DFT results

MgSnZn$_{2}$O$_{4}$ (Cm), gallium replacing zinc (site 2 of 2), substitution level 1/8 by PBEsol → substitution energy E$_{sub}$ -0.10 eV
γ2-Mn$_{5}$Al$_{8}$ (R3m), mercury replacing aluminum (next to 8 Al and 3 Mn), substitution level 1/16 by MACE-MPA-0 (machine-learned potential) → substitution energy E$_{sub}$ 1.28 eV